DFT results

- NaSbTe2 (C2/c, No. 15): r²SCAN static dielectric constant 45.3
- Mo2W2S3Se5 (P3m1, No. 156), pressurized to 6 GPa: PBE+D3(BJ) static dielectric constant 15.0